{"formula": "trigonal RbTlS", "sg": "No. 156", "xc": "r²SCAN+rVV10 shifted to the HSE06 gap", "refractive index at long wavelengths": 2.33, "electronic permittivity": 5.44, "refractive index at 589 nm": 2.58, "birefringence at long wavelengths": 0.063, "birefringence at 589 nm": 0.003, "onset of direct absorption at 1 per μm [eV]": 2.28}
{"formula": "3R-zirconium(II) chloride", "sg": "No. 160", "xc": "r²SCAN+rVV10 and r²SCAN", "largest longitudinal e [C/m²]": 0.04, "largest longitudinal d [pC/N]": 0.5, "largest shear d [pC/N]": 0.9, "size of hydrostatic d [pC/N]": 0.5, "largest longitudinal g [mV m/N]": 13.3, "largest thickness coupling k2 [%]": 0.0}
{"formula": "monoclinic Hg3TeSe2", "sg": "No. 9", "xc": "r²SCAN+rVV10", "elastic constant (C46) [GPa]": -6.3}
{"formula": "MgCuP", "sg": "P4/nmm", "xc": "PET-OMat-S (machine-learned potential)", "shear modulus (Hill average) [GPa]": 45.51, "Young's modulus (Hill average) [GPa]": 117.3, "elastic constant C11 [GPa]": 177.4, "elastic constant C12 [GPa]": 26.76, "elastic constant C13 [GPa]": 66.73, "elastic constant C33 [GPa]": 160.0}
{"formula": "hcp Sm", "sg": "P63/mmc", "xc": "r2SCAN", "states at the Fermi level per eV per atom of its element (Sm 5d)": 1.10}
{"formula": "orthorhombic ScHf2NiIr2Al3", "sg": "No. 38", "xc": "r2SCAN", "mean interband ε2 from 800 to 2500 nm": 30}
{"formula": "orthorhombic Sr3(SO4)F4", "sg": "No. 51", "xc": "HSE06", "volume [Å³/atom]": 14.6}
{"formula": "monoclinic Cs4P2Se9", "sg": "No. 15", "xc": "r2SCAN", "formation energy [eV/atom]": -0.84}
{"formula": "monoclinic LaCuS2", "sg": "No. 14", "case": "point defect V(S), site 4e at 0.42 0.12 0.72", "xc": "r²SCAN with HSE06 band edges", "remark": "further charges may be stable", "unpaired electrons (charge +2)": 0.00, "unpaired electrons (charge 0)": 0.00, "unpaired electrons (charge -1)": 1, "unpaired electrons (charge -2)": 0.00}
{"formula": "monoclinic BiN2F3", "sg": "No. 11", "xc": "r²SCAN+rVV10", "field gradient Vzz (Bi) [×10²¹ V/m²]": -36.3, "field gradient's asymmetry (Bi)": 0.37, "quadrupole coupling size (Bi) [MHz]": 370, "highest NQR line (Bi) [MHz]": 61.0}
{"formula": "triclinic Na7Pr16CuGeRu7O48", "sg": "No. 2", "xc": "HSE06", "remark": "4f levels left out", "calculated band gap [eV]": 1.97}
{"formula": "trigonal ordered Ta0.375Nb0.625N", "sg": "No. 156", "xc": "PBEsol", "density of states within about 0.4 eV of the Fermi level [states/eV per atom]": 0.130}
{"formula": "monoclinic CoGe(001)/hexagonal CdS(10-10) interface", "xc": "r²SCAN+rVV10", "shortest distance across [Å]": 2.13, "interface dipole [eV]": -0.63}
{"formula": "tetragonal Ir2InSi2", "sg": "No. 139", "xc": "r2SCAN", "shear modulus [GPa]": 29.6, "Young's modulus [GPa]": 83.7, "Poisson ratio": 0.42, "density [g/cm³]": 11.5, "hydrostatic bulk modulus [GPa]": 166, "universal anisotropy index": 3.8}
{"formula": "monoclinic Y6C3S", "sg": "No. 11", "xc": "r2SCAN", "electrons per atom (filled shells, Y 4d)": 1.9, "band centre from the Fermi level (filled shells, Y 4d) [eV]": -2.56, "electrons per atom (filled shells, C 2p)": 3.4, "band centre from the Fermi level (filled shells, C 2p) [eV]": -2.09, "electrons per atom (filled shells, S 3p)": 4.7, "band centre from the Fermi level (filled shells, S 3p) [eV]": -5.00}
{"formula": "tetragonal Na2HgSiTe4", "sg": "No. 82", "xc": "HSE06", "calculated band gap [eV]": 2.16}
{"formula": "Pd2Pt2NiCu3", "sg": "P4mm", "case": "1 + 1 superlattice", "xc": "SevenNet-0 (machine-learned potential)", "formation energy [eV/atom]": -0.12}
{"formula": "rhombohedral NbSe2H", "sg": "No. 160", "xc": "r²SCAN+D3(BJ)", "formation energy [eV/atom]": -0.88}
{"formula": "triclinic C10H10FNO3S", "sg": "No. 2", "xc": "HSE06", "calculated band gap [eV]": 2.49}
{"formula": "tetragonal Ag2CuAlTe4", "sg": "No. 82", "xc": "PBEsol", "formation energy [eV/atom]": -0.11}
{"formula": "hexagonal HfMn6Ge6", "sg": "No. 191", "xc": "r2SCAN", "mean phonon frequency (Hf) [cm-1]": 107, "mean phonon frequency (Mn) [cm-1]": 237, "mean phonon frequency (Ge) [cm-1]": 174}
{"formula": "TaRhNiCu", "sg": "I-4m2", "xc": "r2SCAN", "lowest optical phonon at the zone centre (negative if imaginary) [cm⁻¹]": 146.6}
{"formula": "trigonal BaGaPO", "sg": "No. 156", "xc": "r2SCAN", "volume [Å³/atom]": 21.8}
{"formula": "KSr2Ti3ON5", "sg": "P4/nmm", "xc": "r2SCAN", "mean surface energy of the equilibrium shape [J/m²]": 0.51, "share of the equilibrium shape on its main form of face [%]": 73, "flatness of the equilibrium shape": 4.79, "elongation of the equilibrium shape": 1, "sphericity of the equilibrium shape": 0.61, "formation energy of a 5 nm particle [eV per atom]": -1.688}